Calculated properties

compound & symmetry & functional & magnetic moment [μB per formula unit] \\
\hline
Mn3Al & I4/mmm & r2SCAN & 2.02 \\